Formula & Symmetry & Method & Remark & Result \\
\hline
La3Cd2 & I4/mmm & HSE06 & - & unit cell volume 324.6 Å³; number of formula units Z 2 \\
Sc2Te3 & Immm & r²SCAN & - & unit cell volume 307.0 Å³; number of atoms in the cell 10 \\
La5YP6 & C2/m & r2SCAN+rVV10 & - & unit cell volume (Z = 2) 644.4 Å³ \\
Be2MnO3 & Cc & r2SCAN+U & - & unit cell volume (24 atoms) 205.9 Å³ \\
In2AlPSb2 & Cm & LDA & - & unit cell volume 344.3 Å³; number of atoms in the cell 12; volume per atom 28.70 Å³ \\
NaFe2O3 & P-3m1 & PBE & not the ground state & unit cell volume 64.35 Å³; number of formula units Z 1 \\
CoGa3 & Pnma & r²SCAN & - & unit cell volume 229.3 Å³; number of atoms in the cell 16; volume per atom 14.33 Å³ \\
CaOF & C2/m & r²SCAN & - & unit cell volume 156.7 Å³; number of atoms in the cell 12 \\
cubic CsPbF3 & Pm-3m & PBEsol & - & unit cell volume 110.9 Å³; number of atoms in the cell 5; volume per atom 22.17 Å³ \\
ScNb4GaSi3 & Pc & r²SCAN & - & unit cell volume (Z = 2) 297.7 Å³; volume per atom 16.54 Å³ \\
HfMoSi2C4 & P3m1 & HSE06 & - & unit cell volume (8 atoms) 97.94 Å³ \\
VPd & P4/nmm & PBEsol & - & unit cell volume 55.40 Å³; number of formula units Z 2 \\
La5Th3Sb8 & R-3m & r2SCAN+rVV10 & - & unit cell volume (hexagonal axes) 1615 Å³; number of atoms in the cell 48 \\
MoV2N & C2/m & PBEsol & - & unit cell volume (Z = 2) 92.54 Å³ \\
Zr2Co & I4/mmm & MACE-MPA-0 (machine-learned potential) & - & unit cell volume (Z = 2) 111.5 Å³; volume per atom 18.58 Å³ \\
breithauptite (NiSb) & P63/mmc & r²SCAN & - & unit cell volume (4 atoms) 68.48 Å³ \\